Computed values

Hf2TiNi9 in R-3m, rhombohedral was studied in DFT-r2SCAN, where its unit cell volume (hexagonal axes, Z = 3) equals 438.8 Å³ and its volume per atom equals 12.19 Å³. Within DFT-r2SCAN, KGeAs in R3m, rhombohedral is found to have a unit cell volume (hexagonal axes, Z = 3) of 246.2 Å³.